First-principles data

PBE predicts that monoclinic GeBiSbTe4 (space group P2) has a unit cell volume of 474.9 Å³ and a number of formula units Z of 2.

r2SCAN predicts that trigonal Ta5Mo (space group P-3m1) has a unit cell volume of 105.5 Å³ and a number of formula units Z of 1.

PBEsol predicts that monoclinic Sc3GaBAlN6 (space group Cm) has a unit cell volume of 275.0 Å³ and a number of atoms in the cell of 24.

r2SCAN predicts that monoclinic CrCoSiP (space group P21) has a unit cell volume (Z = 2) of 90.72 Å³ and a volume per atom of 11.34 Å³.

r2SCAN gives tetragonal Ca3Cu2O4F2 (space group I4/mmm) a unit cell volume of 266.4 Å³, a number of atoms in the cell of 22 and a volume per atom of 12.11 Å³.

r2SCAN+rVV10 gives orthorhombic CsMgAlS3 (space group C2221) a unit cell volume (24 atoms) of 668.6 Å³.

GFN1-xTB (tight binding) predicts that alpha-Ga2O3 (space group R-3c) has a unit cell volume (hexagonal axes, 30 atoms) of 312.6 Å³.

PBEsol gives trigonal HgCd2SSe2 (space group P3m1) a unit cell volume (6 atoms) of 129.8 Å³.

r2SCAN gives hexagonal LaPd5 (space group P6/mmm) a unit cell volume (6 atoms) of 110.5 Å³ and a volume per atom of 18.42 Å³.

r2SCAN+U gives triclinic Ni5(SeO3)4Br2 (space group P-1) a unit cell volume of 338.3 Å³ and a number of formula units Z of 1.

r2SCAN+D3(BJ) gives orthorhombic ScAlO2Cl2 (space group Pmm2) a unit cell volume of 99.19 Å³, a number of formula units Z of 1 and a volume per atom of 16.53 Å³.

PBEsol gives rhombohedral MgCd3S2Se2 (space group R3m) a unit cell volume (hexagonal axes, 24 atoms) of 490.9 Å³ and a volume per atom of 20.45 Å³.

optB88-vdW predicts that monoclinic BiNbO4 (space group C2) has a unit cell volume of 188.4 Å³, a number of formula units Z of 2 and a volume per atom of 15.70 Å³.

SevenNet-0 (machine-learned potential) predicts that HfTiNb2N4 (space group P2/m) has a unit cell volume of 87.00 Å³ and a number of formula units Z of 1.

PBEsol predicts that TaMn2B (space group Cmcm) has a unit cell volume of 171.7 Å³ and a number of formula units Z of 4.

r2SCAN gives tetragonal Mn2RhAl (space group I4/mmm) a unit cell volume of 112.2 Å³ and a number of atoms in the cell of 8.

PET-MAD-S 1.6 (machine-learned potential) predicts that TaC (space group Immm) has a unit cell volume (4 atoms) of 44.40 Å³ and a volume per atom of 11.10 Å³.

r2SCAN+rVV10 predicts that ZnB4N4 (space group P-3m1) has a unit cell volume of 91.80 Å³ and a number of atoms in the cell of 9.

GFN1-xTB (tight binding) gives GeSi2 (space group Imm2) a unit cell volume (12 atoms) of 272.9 Å³ and a volume per atom of 22.74 Å³.

PBEsol predicts that NaTaO3 (space group R3c) has a unit cell volume (hexagonal axes, 30 atoms) of 355.7 Å³.

r2SCAN predicts that Sc4C5 (space group Pbam) has a unit cell volume (18 atoms) of 231.1 Å³ and a volume per atom of 12.84 Å³.

r2SCANh gives orthorhombic Mg2TaN3 (space group Cmc21) a unit cell volume (Z = 4) of 314.6 Å³ and a volume per atom of 13.11 Å³.

PBEsol predicts that monoclinic CsSnFBr2 (space group P21/m) has a unit cell volume (Z = 2) of 303.4 Å³.

r2SCAN gives K3TaTe2Se2 (space group Pnma) a unit cell volume of 1186 Å³ and a number of atoms in the cell of 32.